Simulation summary

Al2TiV3O8 [R-3m] by r2SCAN (remark: the magnetic order is undecided) => total magnetic moment 1.59 μB/formula unit
barium silver sulfide (BaAg2S2) [P-3m1] by r2SCAN+rVV10 => net moment 0.00 μB/formula unit
lanthanum vanadium antimonide (La2V5Sb3) [Amm2] by r2SCAN+rVV10 (remark: the magnetic order is undecided) => total spin moment 0.92 μB per formula unit
magnesium iridium hydride (Mg2IrH3) [Fmmm] by PBEsol => total spin moment 0.00 μB per formula unit
LaZr4S8 [R-3m] by r2SCAN => total magnetic moment 0.00 μB/formula unit
strontium bismuth oxide (Sr3Bi2O) [Pbam] by r2SCAN+rVV10 => total spin moment 0.00 μB/formula unit
GdGaAl3 [I4mm] by r2SCAN => total spin moment 0.00 μB/formula unit
intermetallic Ti4MnRh5 [P4/mmm] by r2SCAN => net magnetic moment 4.98 μB/formula unit
Th2N2S [P-3m1] by r2SCAN => total spin moment per formula unit 0.00 μB
gadolinium cobalt aluminum silicide (Gd2CoAl4Si2) [I4/mmm] by PBEsol (remark: another spin order may be lower) => magnetic moment per formula unit 14.23 μB
cerium magnesium silicide (CeMg2Si2) [P4/mmm] by r2SCAN => net moment m per formula unit 0.00 μ_B
SnGeS2 [Cm] by r2SCAN+rVV10 => total magnetization 0.00 μB per formula unit
WOSe [Imm2] by r2SCAN+rVV10 => magnetic moment per formula unit 0.00 μB
Tl2O (dithallium oxide) [P-3m1] by r2SCAN => total magnetic moment per formula unit 0.00 μB
ZrO2 (zirconium(IV) oxide) [P21/m] by r2SCAN => net moment m per formula unit 0.00 μ_B
FeSiAl [I4mm] by PBEsol+SOC (remark: other calculations of this phase find no net moment) => magnetic moment 0.91 μB/formula unit
cadmium palladium neptunium oxide (Cd2PdNpO6) [C2/m] by r2SCAN => magnetic moment per formula unit 1.0 μB
intermetallic HfZr3Mn8 [P3m1] by PBEsol (remark: another spin order may be lower) => net magnetic moment 3.69 μB per formula unit
NH3OF4 [R3] by r2SCAN+rVV10 => total magnetic moment 0.00 μB/formula unit
barium beryllium phosphide (BaBe2P2) [I4/mmm] by PBE => total spin moment 0.00 μB/formula unit
strontium rhodium fluoride (SrRhF6) [R-3] by vdW-DF-cx => magnetic moment 0.99 μB per formula unit
KFePaO5 [C2/c] by r2SCAN+U => magnetic moment per formula unit 0.00 μB
silver rhodium fluoride (AgRhF6) [P-1] by r2SCAN => net magnetic moment 2.0 μB/formula unit
GeSiSe3 [P21/c] by optB86b-vdW => magnetic moment 0.00 μB/formula unit